## Ba6Au2O in P21/c
r2SCAN results
cohesive energy Ec: 3.39 eV per atom
D_calc: 5.87 g/cc
E_form (SOC): -0.956 eV per atom

## Fe6Al5Ge in P2/m
r2SCAN results
cohesive energy Ec: 4.30 eV per atom
D_calc: 5.85 g/cc

## Cu2 Hf1 Ru5 in P3, no spin
r2SCAN results
cohesive energy Ec: 5.76 eV per atom
DOS(EF): 0.638 per eV per atom

## Na3CrNp2N6 in C2/m
r2SCAN results
cohesive energy Ec: 4.60 eV per atom
D_calc: 7.18 g/cc
E_form (SOC): -0.968 eV per atom

## CeIrIn2 in Cmcm
r2SCAN results
cohesive energy Ec: 4.63 eV per atom
D_calc: 10.21 g/cc
E_form (SOC): -0.652 eV per atom

## Ac1 Na1 O8 Tc2 in I-4
r2SCAN results
cohesive energy Ec: 5.46 eV per atom
D_calc: 5.46 g/cc
E_form (SOC): -2.136 eV per atom

## N3 P1 Pu3 in R-3
r2SCAN results
cohesive energy Ec: 5.32 eV per atom
D_calc: 10.45 g/cc

## Ag1 La2 O1 in Cmcm
r2SCAN results
cohesive energy Ec: 4.98 eV per atom
D_calc: 7.39 g/cc

## SrLa2Ru in R-3m
r2SCAN results
cohesive energy Ec: 4.15 eV per atom
D_calc: 5.02 g/cc

## Ba6 P2 Pt1 in C2/m
r2SCAN+rVV10 results
cohesive energy Ec: 3.83 eV per atom
D_calc: 4.14 g/cc
E_form (SOC): -0.866 eV per atom

## Ba2 Ga1 Sr1 in P4/mmm
r2SCAN results
cohesive energy Ec: 2.40 eV per atom
D_calc: 3.81 g/cc

## Mn1 N8 Na4 Np3 in P-1
r2SCAN results
cohesive energy Ec: 4.61 eV per atom
D_calc: 7.26 g/cc
E_form (SOC): -0.963 eV per atom